rVV10 gives Ag1 Mn1 Si1 (space group P4/nmm) a cell volume per atom of 15.3 A^3/atom.
HISS predicts that ordered In0.75Ga0.25P (space group Pmm2) has a cell volume per atom of 23.8 A^3/atom.
r²SCAN gives Ba2 Ir1 O3 Sc1 (space group Cmcm) a cell volume per atom of 18.8 A^3/atom.
HSEsol gives Ga3 Mg3 Pt2 Zn1 (space group P-62m) a cell volume per atom of 15.9 A^3/atom.
r²SCAN predicts that Ag1 La1 O2 (space group P63/mmc) has a cell volume per atom of 19.4 A^3/atom.
r2SCAN+D3(BJ)-ATM predicts that ordered CuIn0.5Ga0.5O2 (space group P-6m2) has a cell volume per atom of 12.2 A^3/atom.
LDA gives Si1 Te3 (space group P4/mmm) a cell volume per atom of 27.4 A^3/atom.
r2SCAN+U predicts that Cu1 F1 O4 P1 Ra1 (space group P212121) has a cell volume per atom of 13.6 A^3/atom.
r²SCAN gives Nb1 O8 P2 Sn1 (space group C2/m) a cell volume per atom of 13.7 A^3/atom.
r2SCAN+rVV10 gives Br2 Hg1 Na2 O1 (space group Cmcm) a cell volume per atom of 25.8 A^3/atom.
r2SCAN+SOC gives Ga2 Hf2 V1 Zn2 Zr1 (space group C222) a cell volume per atom of 16.9 A^3/atom.
r2SCAN+rVV10 predicts that Ba3PdSb2 (space group Pnma) has a cell volume per atom of 35.8 A^3/atom.